Formula  Space group  System  Functional  Result
Cu2 Hf1 Sc3  P4/mmm, No. 123  -  r²SCAN  V$_{zz}$(Cu) -0.43 ×10²¹ V/m²; Cu quadrupolar asymmetry parameter η$_Q$ 0.00; Cu quadrupolar coupling constant C$_Q$ (absolute value) 2.29 MHz; highest Cu NQR frequency 1.15 MHz
Cu1 O10 U3  P$\bar{1}$, No. 2  temp. 300 K  r²SCAN  lattice contribution to the thermal conductivity parallel to a 4.2 W/(m·K); lattice thermal conductivity κ$_l$ in the b direction 3.6 W/(m·K); phonon thermal conductivity parallel to c 4.6 W/(m·K)
Ba3 Cu2 O10 Pt1 Y2  C2/m, No. 12  temp. 600 K  r²SCAN  median MFP of heat-carrying phonons 11 nm; κ-weighted median phonon speed 2.4 km s⁻¹; median τ of heat-carrying phonons 4.5 ps
Bi1 Rb2 Se4 Y1  P2/m, No. 10  -  r2SCAN+rVV10  Rb RMS displacement per axis at 298 K 0.131 Å; Y RMS displacement per axis at 298 K 0.097 Å; Bi RMS displacement per axis at 298 K 0.108 Å; Se RMS displacement per axis at 298 K 0.100 Å